DFT results

r2SCAN meta-GGA run on TaSbO5 (C2/c) finished: electron mass (at 4° from the normal to the bc plane) = 0.50 m_e, electron mass (at 4° from c) = 0.71 m_e, electron mass (along b) = 1.2 m_e
r2SCAN meta-GGA run on BaAsO2Cl (Cmcm) finished: electron mass (along c) = 0.46 m_e, electron mass (along a) = 1.5 m_e, electron mass (along b) = 7.2 m_e